DFT results

DFT (r2SCAN) gives Rb2Mg2TeO6 [#12] an average Bader charge of Rb of 0.86 e, an average Bader charge of Mg of 1.75 e, an average Bader charge of Te of 3.34 e and an average Bader charge of O of -1.43 e.

r2SCAN+rVV10 gives K3AsSe4 [Pnma] an average Bader charge of K of 0.82 e, an average Bader charge of As of 0.65 e and an average Bader charge of Se of -0.78 e.